Sr-Au-In-Ga compound SrAu2InGa (No. 119) / r2SCAN / In NQCC (absolute value): 104 MHz / frequency of the uppermost In NQR line: 17.4 MHz / principal EFG component Vzz at the Ga site: -2.26 ×10²¹ V/m² / Ga-site field-gradient asymmetry parameter: 0.00 / Ga NQCC (absolute value): 9.35 MHz / frequency of the uppermost Ga NQR line: 4.68 MHz
Co-Ni-Al compound CoNi14Al (No. 38) / r2SCAN / Al NQCC (absolute value): 0.480 MHz / frequency of the uppermost Al NQR line: 0.142 MHz